According to r²SCAN, Ba<sub>3</sub>CaPdO<sub>6</sub> (R-3c) has a bulk modulus K of 102 GPa.
According to r²SCAN, Y3PdGe3 (C2/m) has a bulk modulus K of 93 GPa.
At the r²SCAN level, V<sub>2</sub>CoIr<sub>9</sub> (P4/mmm) shows a bulk modulus K of 333 GPa.
At the r²SCAN level, ZnSc<sub>2</sub>S<sub>4</sub> (Imma) shows a bulk modulus K of 64 GPa.
At the PBEsol level, Na<sub>3</sub>AuC<sub>4</sub>N<sub>4</sub> (R3c) shows a bulk modulus K of 21 GPa.
According to r²SCAN, GaAl<sub>3</sub>N<sub>4</sub> (P3m1) has a bulk modulus K of 208 GPa.
According to SevenNet-l3i5 (machine-learned potential), Mg<sub>2</sub>InN (R-3m) has a bulk modulus K of 60 GPa.
At the r²SCAN level, Al<sub>3</sub>B<sub>7</sub>O<sub>12</sub>N<sub>2</sub> (P3m1) shows a bulk modulus K of 256 GPa.
At the r2SCAN+D4 level, LiZn<sub>3</sub>Sb<sub>5</sub> (P-43m) shows a bulk modulus K of 49 GPa.
According to r²SCAN, Sr3MgGe2 (Ibam) has a bulk modulus K of 31 GPa.
At the r²SCAN level, SrMg<sub>2</sub>Ag<sub>2</sub>Sn<sub>2</sub> (R-3m) shows a bulk modulus K of 48 GPa.
At the r²SCAN level, MgPd7Te2 (I4/mmm) shows a bulk modulus K of 127 GPa.
At the SevenNet-l3i5 (machine-learned potential) level, SrZn<sub>2</sub>Pd<sub>3</sub> (P6/mmm) shows a bulk modulus K of 95 GPa.
At the r2SCAN+rVV10 level, SnO (Pbcm) shows a bulk modulus K of 30 GPa. Experimentally, SnO (P4/nmm) has a bulk modulus of 35 GPa.
At the r2SCAN+rVV10 level, CaBi<sub>2</sub>O<sub>5</sub> (Pbca) shows a bulk modulus K of 84 GPa.
At the r2SCAN+U+rVV10 level, CuZn<sub>4</sub>O<sub>5</sub> (I-4) shows a bulk modulus K of 136 GPa.
According to r²SCAN, GeSi<sub>3</sub> (I-42d) has a bulk modulus K of 91 GPa.
At the r2SCAN+rVV10 level, cubic antiperovskite Sr<sub>3</sub>BiN shows a bulk modulus K of 49 GPa.
According to PBEsol, TiNiCu<sub>2</sub> (P2<sub>1</sub>/m) has a bulk modulus K of 168 GPa.
At the r²SCAN level, Sr2Pt2Ge (Fdd2) shows a bulk modulus K of 70 GPa.
According to PBEsol, CoNiSi<sub>4</sub> (P4/mmm) has a bulk modulus K of 183 GPa.
At the r²SCAN level, jeppeite (potassium hexatitanate) (C2/m) shows a bulk modulus K of 128 GPa.
According to r2SCAN+U, CaV<sub>3</sub>O<sub>8</sub> (C2/m) has a bulk modulus K of 70 GPa.
At the r²SCAN level, ScIn<sub>2</sub> (Cmmm) shows a bulk modulus K of 68 GPa.